Simulation summary

Crystal; Symmetry; System; Functional; Binding energy of one added Li atom [eV]; Voltage for one added Li atom [V]; Volume that one added Li atom takes up [Å³]; Change of the cell's net moment with one Li atom added [μB]
trigonal C₂Hf₃N; P3̄m1; Li at an interstitial site; DFT-r2SCAN; -4.09; -4.09; 8.3; 0.00